First-principles data

crystal; space group; method; electron effective mass m* (in-plane) [mₑ]; density-of-states mass of conduction electrons [mₑ]; electron effective density of states (Nc) at 300 K [per cm³]; gap to the next-higher conduction band [eV]; hole effective mass [mₑ]; in-plane effective mass of holes [mₑ]
GeN2Br2; C2/m; r²SCAN+rVV10; 0.31; 0.90; 2.1e+19; 0.98; 1.9; 1.3
AsP3; Cm; r²SCAN+rVV10; 0.19; 0.32; 4.6e+18; 0.78; 0.21; 0.16